When Im-3m Nb(110) on Fm-3m Fe3Al(110) is calculated with r2SCAN+rVV10, the work of separation is 4.50 J/m², the shortest distance across is 2.61 Å and the contact potential is -0.155 eV.

We ran SCAN on BaCaRuBO$_6$ (F$\bar{4}$3m) (remark: not the ground state; doubtful: it includes the strain energy of another functional's geometry) and found that its formation energy is -1.9 eV/atom.